Crystal	Symmetry	Method	Remark	Formation energy [eV/atom]
CsTi5O8	P1, No. 1	r²SCAN	-	-2.98
SiAs4Se4	P-3m1	r²SCAN+D4	-	-0.02
Co3NiIr2	Pm, No. 6	r²SCAN	-	0.01
La3Si2	P4/mbm, No. 127	rev-vdW-DF2	-	-0.65
InTi4Se8	F-43m, No. 216	r²SCAN	-	-1.23
BaSrMg2	Fm-3m, No. 225	r²SCAN	-	-0.05
ScZnGaAl	Pmmm	r²SCAN	-	-0.48
V2Pd3	I4/mmm, No. 139	r²SCAN	-	-0.23
FrCe2Br8	P-1, No. 2	r²SCAN+U	-	-1.99
ErNi9In2	P4/mbm, No. 127	r²SCAN	-	-0.22
Zr3Ti3Ge2Si	P-62m, No. 189	r²SCAN	-	-0.85
Cs4Au2PSb	Amm2, No. 38	TM	-	-0.46
Ga2Al5Sb7	R3m	revTPSS	doubtful: it includes the strain energy of another functional's geometry	-0.09
Zn2GaMg	C2/m, No. 12	HSE06	-	-0.02
Na3MoO5	I4/mmm, No. 139	r²SCAN+rVV10	-	-2.02
hexagonal barium titanium selenide	-	r²SCAN+rVV10	-	-1.77
MnFePtNi3	P4mm, No. 99	MACE-MPA-0 (machine-learned potential)	-	-0.05
Zr4C2BiP	P-6m2, No. 187	r²SCAN	-	-1.00
manganese thiophosphate	P2_1/c, No. 14	r²SCAN	-	-0.63
C11H8Cl3HgN3O	P-1	r²SCAN+rVV10	-	-0.17
Li2Tl2SnTe4	P4_2/mcm, No. 132	r²SCAN+rVV10	-	-0.54
CsMoO2Cl3	Imma, No. 74	r²SCAN+rVV10	-	-1.80
YNiGe	P4/nmm	r²SCAN	-	-0.78
HfW4S10	C2/m, No. 12	r²SCAN+rVV10+SOC	doubtful: it includes the strain energy of another functional's geometry	-0.97